* Sn4Sb2P (space group R-3m): r²SCAN+rVV10 mean atomic volume 27.0 A^3/atom
* AuSe2Br6 (space group P-1): r²SCAN+rVV10 heat of formation -0.12 eV atom⁻¹
* KNaLaNbO5 (space group P4/nmm), F on O's site, site 8j at 0.02 0.02 0.68: r²SCAN with HSE06 band edges (remark: further charges may be stable) E(+1/0) - E_VBM 3.80 eV
* Cs2BaMnBr6 (space group Fm-3m): r²SCAN+U+rVV10 heat of formation -1.94 eV atom⁻¹